We ran hybrid DFT (HSE06) on C2H6AlF4N5 (space group Fdd2, No. 43) and found that its theoretical energy band gap is 5.72 eV. When CuAgTl2I4 (space group I-42m, No. 121) is calculated with r2SCAN+rVV10, the theoretical energy band gap is 1.20 eV. We ran r2SCAN+rVV10 on Nd2SrTe4 (space group P2/m, No. 10) (remark: 4f levels left out) and found that its theoretical energy band gap is 0.91 eV. We ran PBEsol+DMFT on W2Cr (space group C2/m, No. 12) and found that its theoretical energy band gap is 0.00 eV. When CuBi2AgO2Se2 (space group P-4m2, No. 115) is calculated with hybrid DFT (HSE06), the theoretical energy band gap is 1.15 eV. When SrMgAu2 (space group R-3m) is calculated with DFT (r2SCAN), the theoretical energy band gap is 0.00 eV. We ran hybrid DFT (HSE06) on Ni5Ir2Zn (space group Fmm2) and found that its theoretical energy band gap is 0.00 eV. When AgCu5F12 (space group P-1) is calculated with DFT (r2SCAN), the theoretical energy band gap is 0.48 eV.